DFT results

At the PET-OMat-S (machine-learned potential) level, CaCu₄In₂Sn (space group R-3m) shows a volume of the conventional unit cell (hexagonal axes, Z = 3) of 475.0 Å³.
At the PBE level, Zn2GaAl3O8 (space group Cm) shows a conventional cell volume of 290.6 Å³ and a number of atoms in the cell of 28.
At the Stillinger-Weber (force field) level, cubic CdS (space group F-43m) shows a cell volume V (8 atoms) of 198.7 Å³ and a volume per atom of 24.83 Å³.
At the r2SCAN level, SiSe₂ (space group C2) shows a conventional cell volume (24 atoms) of 747.8 Å³.
At the PBE level, ZrVSi₂ (space group Pmmm) shows a unit-cell volume of 62.49 Å³ and a number of atoms in the cell of 4.
According to r2SCAN, BiRuO₄ (space group P2₁) has a cell volume of 304.6 Å³ and a number of atoms in the cell of 24.
At the vdW-DF level, Cs₃KAu₂P₂ (space group Pm) shows a volume of the conventional unit cell of 285.6 Å³ and a number of atoms in the cell of 8.
At the r2SCAN+rVV10 level, (O₂)PdF₅ (space group P1) shows a conventional cell volume (8 atoms) of 101.2 Å³.